Calculated properties

According to DFT (r2SCAN), cubic CsSnCl3 (space group Pm-3m) has a conventional cell volume (Z = 1) of 173.1 Å³.
According to r²SCAN+rVV10, LaCuBr4 (space group C2/c) has a conventional cell volume of 699.8 Å³ and a number of formula units Z of 4.
At the rVV10 level, Ge2 Sc2 Se5 (space group P-3m1) shows a conventional cell volume (9 atoms) of 219.4 Å³.
According to DFT (r2SCAN), As4 V7 (space group C2/m) has a conventional cell volume (44 atoms) of 632.7 Å³ and a volume per atom of 14.38 Å³.
According to DFT-PBEsol, As3 Au4 Ba2 Ca2 P1 (space group Cm) has a conventional cell volume of 565.4 Å³ and a number of formula units Z of 2.
At the DFT-PBEsol level, Mg3P2 (magnesium phosphide) (space group P-3m1) shows a conventional cell volume (Z = 1) of 96.04 Å³ and a volume per atom of 19.21 Å³.
According to DFT (r2SCAN), Mo6 Ta2 V3 (space group C2/m) has a conventional cell volume (22 atoms) of 338.6 Å³.
According to PET-OMat-S+D3(BJ) (machine-learned potential), CH2As4 (space group P1) (remark: doubtful: it relaxed to a cell whose proportions differ from the given one's by over 8%) has a conventional cell volume of 126.1 Å³ and a number of atoms in the cell of 7.
According to DFT (r2SCAN), Ce1 P2 S7 Tl2 (space group P21/c) has a conventional cell volume of 1265 Å³ and a number of formula units Z of 4.
At the N12 level, Ba2MgS2I2 (space group I4/mmm) shows a conventional cell volume of 435.1 Å³ and a number of atoms in the cell of 14.
According to DFT-PBEsol, As1 Ga2 Sb1 (space group P-6m2) has a conventional cell volume (12 atoms) of 253.4 Å³.
According to DFT-PBE, B1 beryllium oxide has a conventional cell volume of 48.32 Å³ and a number of atoms in the cell of 8.
At the DFT-PBE level, NaCl-type lanthanum arsenide shows a conventional cell volume (Z = 4) of 238.0 Å³ and a volume per atom of 29.75 Å³.
According to DFT (r2SCAN), Nb1 Rh5 Si1 (space group P4/mmm) has a conventional cell volume (7 atoms) of 101.2 Å³ and a volume per atom of 14.46 Å³.
According to spline MEAM (force field), Mo (molybdenum) (space group P63/mmc) has a conventional cell volume (2 atoms) of 30.59 Å³.
At the DFT-PBEsol level, AcMgGa2 (space group Pnma) shows a conventional cell volume (Z = 4) of 391.8 Å³.
At the DFT-PBE level, Mg3B5C (space group P-62m) shows a conventional cell volume (Z = 1) of 83.16 Å³.
According to hybrid DFT (HSE06), SnSi4Ge5 (space group R3m) has a conventional cell volume (hexagonal axes) of 682.3 Å³ and a number of atoms in the cell of 30.
According to r²SCAN+rVV10, N4 O1 Sr8 (space group F-43m) has a conventional cell volume (52 atoms) of 1295 Å³ and a volume per atom of 24.90 Å³.
At the PET-OMat-S (machine-learned potential) level, MnNi3S4 (space group P-43m) shows a conventional cell volume of 137.6 Å³ and a number of atoms in the cell of 8.
According to DFT (r2SCAN), K2Ti2O5 (potassium dititanate) (space group C2/m) has a conventional cell volume (18 atoms) of 308.5 Å³.
According to DFT (r2SCAN), Cu2 Sb1 Sn1 (space group P-6m2) has a conventional cell volume (Z = 1) of 75.98 Å³.
At the DFT-PBEsol level, N2 Se1 Zr2 (space group P63/mmc) shows a conventional cell volume (Z = 2) of 149.4 Å³.
According to DFT-PBEsol, Bi2 Cu2 Hf1 O4 S1 Se1 (space group Cmcm) has a conventional cell volume of 641.1 Å³ and a number of atoms in the cell of 44.
At the DFT-PBEsol level, zinc-blende ZnS (space group F-43m) shows a conventional cell volume (8 atoms) of 153.2 Å³.
According to SCAN+rVV10, 1T-silicon ditelluride has a conventional cell volume (Z = 1) of 84.11 Å³.
At the DFT (r2SCAN) level, K3 S8 Sc3 Sn1 (space group R-3m) shows a conventional cell volume (hexagonal axes, Z = 3) of 1102 Å³ and a volume per atom of 24.48 Å³.
According to DFT (r2SCAN), Co1 Zn3 (space group I4/mmm) (remark: doubtful: a missing or small moment may come from starting with too little spin, or none) has a conventional cell volume (8 atoms) of 99.46 Å³.
At the r²SCAN+U level, Am1 F6 Li1 Ni1 (space group P-31c) shows a conventional cell volume of 231.5 Å³, a number of atoms in the cell of 18 and a volume per atom of 12.86 Å³.
At the DFT-PBEsol level, Ba4 Hf3 O12 Sn1 (space group P4/mmm) shows a conventional cell volume of 285.6 Å³ and a number of formula units Z of 1.
At the DFT (r2SCAN) level, Mg8 S3 Se5 (space group R3m) shows a conventional cell volume (hexagonal axes, 48 atoms) of 1190 Å³ and a volume per atom of 24.78 Å³.
According to mBEEF, zinc-blende BeSe (space group F-43m) has a conventional cell volume (8 atoms) of 136.6 Å³ and a volume per atom of 17.07 Å³.